DFT results

According to r2SCAN + SOC, PdTa2S6 (space group C2/m) (remark: The undoped crystal's own electrons and holes change the coefficient by 10 μV/K or more up to 10²⁰ per cm³ at 300 K, up to 10²⁰ at 600 K and up to 10²⁰ at 900 K, and the second set's often at heavier doping and lower temperature too. Those values, of which some even have their sign reversed, hang on the overlap, and on giving electrons and holes the same relaxation time. r2SCAN can close a real gap. HSE06 gives these bands a gap of 0.32 eV) has an undoped Seebeck coefficient along the best-conducting direction at room temperature of -22 μV/K, an undoped Seebeck coefficient along the best-conducting direction at 600 K of -9 μV/K and an undoped Seebeck coefficient along the best-conducting direction at 900 K of -7 μV/K.
At the revM06 level, In2S2Se (space group Immm) (using the Sc2S2Se cell parameters) shows a computed direct band gap of 3.292 eV.
At the r2SCAN+rVV10 shifted to the HSE06 gap level, NaNbTe2 (space group P63/mmc) shows a computed optical absorption onset relative to Eg of 0.31 eV, an α_direct at λ = 589 nm of 28 per μm and an ideal solar cell efficiency for a 0.5 μm thick absorber with direct absorption only of 21.8 %.
According to GGA-PBEsol, LiBiS2 (space group R-3m) has a frequency of the lowest Γ-point optical mode (negative values denote imaginary frequencies) of -94.67 cm⁻¹, a mean electronic dielectric constant ε∞ of 7.340, a long-wavelength refractive index n∞ averaged over polarisation directions of 2.709 and a linear birefringence (e-ray index minus o-ray index) of -0.950.
According to r²SCAN, Ir2CrHf (space group P4/mmm) has a colour parameter L* of 77, an a* (CIELAB colour) of 3, a b* (CIELAB color) of 2 and a colour coordinate C* (CIELAB) of 4.
According to DFT-LDA, stolzite (WPbO4) has an E_f of -2.2 eV/atom. In the lab, it shows a formation enthalpy of -268.1 kcal/mol (stolzite).
At the HSE level, Cs2PbGeCl6 (space group Fm-3m) shows a computed bandgap energy of 1.9 eV.
At the r²SCAN level, NbHfO4 (space group I41md) shows a largest local moment of 0.46 μB and a μ_0M_s of 0.00 T.
According to r²SCAN, Ba4KF10 (space group I4/m) has an E_f of -3.7 eV/atom.
According to revPBE+D3, cubic HgTe (space group F-43m) has a C33 of 48.5 GPa, a C44 of 17.3 GPa and a C66 of 17.3 GPa. Experiment gives it a C44 of 21.23 GPa (single crystal, 298 K).
According to r²SCAN, Rh9CrMg2 (space group P4/mmm) has a product of resistivity and electron mean free path along the least favourable axis of 13.7 ×10⁻¹⁶ Ω m².
According to r²SCAN, Ta2MnFeIr2Zn2 (space group P-4m2) has a Ta–Fe nearest-neighbor distance of 2.63 Å, a Ta–Ir nearest-neighbor distance of 2.63 Å, a Fe–Zn nearest-neighbor distance of 2.65 Å, an Ir–Zn nearest-neighbor distance of 2.65 Å and a Mn–Zn nearest-neighbor distance of 2.68 Å.